compound; space group; case; method; result
BiZrO₄; Cmmm; -; DFT-r2SCAN; "daylight through a 10 nm film 88 %; width of hyperbolic range 0.66 eV; mean interband ε2 from 800 to 2500 nm 0.00"
Co₄PdS₈; C2/m; -; DFT-r2SCAN; "plasma frequency 1.33 eV; rms Fermi velocity 2.15 ×10⁵ m/s; resistivity times mean free path 69.9 ×10⁻¹⁶ Ω m²; lowest plasma frequency 0.98 eV; highest plasma frequency 1.58 eV; resistivity times mean free path along best axis 50.0 ×10⁻¹⁶ Ω m²"
Ba(N3)2; P21/m; -; GW (G₀W₀@r²SCAN); calculated band gap 6.90 eV
BiPO₄; Cmcm; P = 4 GPa; DFT-r2SCAN; "lowest optical phonon at the zone centre (negative if imaginary) -33.24 cm⁻¹; mean electronic relative permittivity 4.006; long-wavelength refractive index (mean over directions) 2.001"